Simulation summary

Calculations on Y2RuRh in P4/mmm, tetragonal with r2SCAN yield an energy above the convex hull of 3 meV/atom, an atomization energy per atom of 5.60 eV/atom, a total density of states (TDOS) at E_F of 0.47 per eV per atom, a γ_band of 4.44 mJ/(mol K²) and a crystallographic density D_x of 8.05 g cm⁻³. With r2SCAN, we obtain for Y3PtAl3Sn2 in P-62m an energy above the convex hull of 48 meV/atom, an atomization energy per atom of 4.80 eV/atom, a total density of states (TDOS) at E_F of 0.44 per eV per atom, a γ_band of 9.36 mJ/(mol K²), a crystallographic density D_x of 6.57 g cm⁻³ and a formation energy per atom including spin-orbit coupling of -0.867 eV/atom. Calculations on NbRu4Al3 in Pmmm, orthorhombic with r2SCAN yield an energy above the convex hull of 41 meV/atom, an atomization energy per atom of 6.00 eV/atom, a total density of states (TDOS) at E_F of 0.50 per eV per atom, a γ_band of 9.36 mJ/(mol K²) and a crystallographic density D_x of 8.61 g cm⁻³. Calculations on Ag2CdSiS4 in I-42m, tetragonal with r2SCAN yield a constant-volume heat capacity at 50 K of 67.2 J/(mol K), a constant-volume heat capacity at 100 K of 112.0 J/(mol K), a constant-volume heat capacity at 200 K of 160.0 J/(mol K), a constant-volume heat capacity at 298 K of 178.4 J/(mol K), a constant-volume heat capacity at 600 K of 193.6 J/(mol K) and a constant-volume heat capacity at 1000 K of 197.6 J/(mol K).